1. Bi3Mg2Sb3O14 (R-3m), conduction electrons: HSE06 + spin-orbit coupling Seebeck coefficient at 300 K (doping 1e+18 per cm³) -480 μV/K, Seebeck coefficient at 300 K (doping 1e+19 per cm³) -285 μV/K, Seebeck coefficient at 300 K (doping 1e+20 per cm³) -120 μV/K, Seebeck coefficient at 300 K (doping 1e+21 per cm³) -68 μV/K
2. CsVN2 (Fd-3m), temperature: 300: Boltzmann equation in r²SCAN mean lattice thermal conductivity in r2SCAN at 300 K 8.5 W/(m K), lattice thermal conductivity in its worst direction at 300 K by the Boltzmann equation in r2SCAN 8.47 W/(m K), ratio of the best direction's lattice thermal conductivity to the worst's at 300 K by the Boltzmann equation in r2SCAN 1.00, mean width of the phonons, as a share of their frequency, at 300 K by the Boltzmann equation in r2SCAN 2.32 %, share of the lattice thermal conductivity that is tunnelling between modes at 300 K by the Boltzmann equation in r2SCAN 12.84 %
3. Ba2Pt2Au (Immm): r2SCAN meta-GGA density 10.96 g/cm³, energy above competing phases 52 meV/atom, cohesive energy 4.58 eV/atom, states at Fermi level 0.32 per eV per atom
4. SrYCoO4 (Aem2): r²SCAN+U field gradient Vzz (Co) 1.03 ×10²¹ V/m², field gradient's asymmetry (Co) 0.17, quadrupole coupling size (Co) 10.5 MHz, highest NQR line (Co) 2.24 MHz